DFT results

Y3RhPt2In3 in P-62m was studied in r2SCAN (remark: metallic, and in good metals electrons carry most of the heat), where its Pugh's ratio B/G equals 3.37, its speed of longitudinal sound waves equals 3.99 km/s, its shear sound velocity equals 1.84 km/s, its average sound velocity equals 2.07 km/s, its Debye characteristic temperature equals 222 K and its amorphous limit of the lattice thermal conductivity equals 0.55 W/m·K.
Within r2SCAN, Pt5Zn in C2/m (remark: metallic, and in good metals electrons carry most of the heat) is found to have a Pugh's ratio B/G of 3.35, a speed of longitudinal sound waves of 4.22 km/s, a shear sound velocity of 1.95 km/s, an average sound velocity of 2.19 km/s, a Debye characteristic temperature of 265 K and an amorphous limit of the lattice thermal conductivity of 0.74 W/m·K.